DFT results

- ordered CuAlTe₀.₅Se₁.₅ in C2: r2SCAN meta-GGA unit cell volume 367.7 Å³, number of atoms in the cell 16, volume per atom 22.98 Å³
- In₅N₄P in R3m: HSE06 hybrid DFT unit cell volume (hexagonal axes) 516.2 Å³, number of atoms in the cell 30
- GeWO₅ in Ima2: r2SCAN+rVV10 unit cell volume (Z = 4) 370.7 Å³, volume per atom 13.24 Å³
- FeNi₂ZnC in P4/mmm: r2SCAN meta-GGA unit cell volume (Z = 1) 53.25 Å³
- In2SbTe in P4/mmm: r2SCAN meta-GGA cell volume (Z = 1) 116.1 Å³
- NbVRh6 in P-6m2: r2SCAN meta-GGA conventional cell volume (Z = 1) 111.7 Å³, volume per atom 13.96 Å³
- RbNa₂AuO₂ in Pnnm: r2SCAN meta-GGA conventional cell volume (Z = 2) 225.4 Å³, volume per atom 18.78 Å³
- TaNb₂VTe₈ in R3m: r2SCAN meta-GGA conventional cell volume (hexagonal axes, 36 atoms) 1032 Å³
- Tl₃Hg₂F₇ in I4/mmm: r2SCAN meta-GGA conventional cell volume 462.2 Å³, number of atoms in the cell 24
- CrVO₅ in C2: r2SCAN+U conventional cell volume 177.8 Å³, number of atoms in the cell 14
- HBiS₂ in C2/m: rVV10 unit cell volume 383.1 Å³, number of formula units Z 4
- Lu2Sn2O7 in Fd-3m: r2SCAN meta-GGA volume of the unit cell 1093 Å³, number of formula units Z 8, volume per atom 12.42 Å³
- ordered In₀.₅Al₀.₅N in Pmn2₁: PET-OMAD-S+D3(BJ) (machine-learned potential) unit cell volume (8 atoms) 100.1 Å³
- LaYRu₂Si₄ in Pm: r2SCAN meta-GGA unit cell volume (Z = 1) 147.1 Å³
- IrCo₂NiGe₄ in Pm: DFT-LDA unit cell volume 107.0 Å³, number of atoms in the cell 8
- Na₂Mg₃Pb₂ in Ibam: r2SCAN meta-GGA unit-cell volume 723.0 Å³, number of formula units Z 4
- Cu₃Al₅ in P2/m: r2SCAN meta-GGA unit-cell volume 111.9 Å³, number of atoms in the cell 8
- germanium(II) sulfide (GeS) in P-3m1: r2SCAN+D4 volume of the unit cell 104.1 Å³, number of atoms in the cell 4
- K₂BiIO₆ in Fm-3m: MACE-MPA-0 (machine-learned potential) unit cell volume (40 atoms) 615.5 Å³
- BaYCuO₃ in Cmce: r2SCAN meta-GGA cell volume V (Z = 8) 799.7 Å³
- Na₂LiS₃ in Amm2: SevenNet-l3i5 (machine-learned potential) volume of the unit cell 507.8 Å³, number of formula units Z 4
- ZrTi7C2N2 in Imm2: DFT (PBEsol) unit cell volume (24 atoms) 309.7 Å³
- CuPO₄ in I-4: DFT (PBEsol) volume of the unit cell 145.0 Å³, number of atoms in the cell 12
- Hf₄ZrC₅ in I4/mmm: PET-OMat-S (machine-learned potential) cell volume 252.7 Å³, number of formula units Z 2